BaAl2Si2O8 (C2/c), at 300 K
functional: r2SCAN meta-GGA
median MFP of heat-carrying phonons: 7.2 nm
thermal-conductivity-weighted median phonon group velocity: 2.4 km s⁻¹
median relaxation time of heat-carrying phonons: 3.7 ps

tetragonal Mn<sub>2</sub>Au (001) deposited on orthorhombic Ni<sub>2</sub>Ge (100)
functional: r²SCAN+rVV10
W<sub>sep</sub>: 3.01 J/m^2
shortest nearest-neighbor distance across the interface: 2.33 Å
ΔΦ (Mn<sub>2</sub>Au relative to Ni<sub>2</sub>Ge): -0.90 eV

YSc<sub>2</sub>Zr<sub>3</sub>N<sub>6</sub> (C2/m)
functional: r2SCAN meta-GGA
wavelength of the dip in R(λ): 490 nm
reflectance at the dip minimum: 2 %

Sr<sub>8</sub>AuBi<sub>5</sub> (I-4)
functional: r²SCAN shifted to the HSE06 gap + spin-orbit coupling
refractive index for 589 nm light polarised normal to the c axis: 3.56
refractive index along the c axis at 589 nm: 3.36